Computed values

| formula | symmetry | method | result |
|---|---|---|---|
| Sn(OH)Cl | C2/m, No. 12 | r2SCAN+rVV10 | magnetic moment 0.00 μB per formula unit |
| CuAu-I-type MnPt | - | PBEsol | magnetic moment per formula unit 0.00 μB |
| FeTcO3 | Pna2_1, No. 33 | r2SCAN+U | total magnetic moment 0.00 μB per formula unit |
| NaOH·2H2O | I4mm, No. 107 | r2SCAN+rVV10 | magnetic moment per formula unit 0.00 μB |